Calculated properties

Q: What does DFT-r2SCAN give for Cs3 F9 Rb1 Tl2 in P-3m1?
A: The formation energy relative to the convex hull is 66 meV atom⁻¹, the cohesive energy per atom is 3.52 eV atom⁻¹, the density of states at the Fermi energy is 0.12 per eV per atom, the bare linear specific-heat coefficient γb is 4.2 mJ/(mol K²), the mass per unit volume is 5.46 g/cm^3 and the formation energy E_f calculated with spin–orbit coupling (SOC) is -2.508 eV atom⁻¹.

Q: What does DFT-r2SCAN give for Ba2GaSbO6 in Fm-3m?
A: The vibrational entropy at 50 K is 13 J/(mol K), the vibrational entropy at 100 K is 55 J/(mol K), the vibrational entropy at 200 K is 147 J/(mol K), the vibrational entropy at 298 K is 223 J/(mol K), the vibrational entropy at 600 K is 379 J/(mol K) and the vibrational entropy at 1000 K is 502 J/(mol K).

Task: estimate the PBEsol+DMFT result for Hf4CoGa in P4/mcc.
Answer: Sommerfeld constant 19.452 mJ/(mol K²)

Task: estimate the PBEsol+DMFT result for Hf1 Ni1 Si2 in Pmn2_1.
Answer: Sommerfeld constant 2.928 mJ/(mol K²)